Cr1 S4 Sb1 (space group C2/m, no. 12) was studied in r2SCAN+rVV10, where its IE (monolayer) equals 6.68 eV, its monolayer electron affinity equals 5.90 eV, its geometric thickness of one layer (without vdW radii) equals 2.88 Å, its d_interlayer (bulk) equals 5.85 Å and its d_min (interlayer, atom to atom) equals 3.66 Å.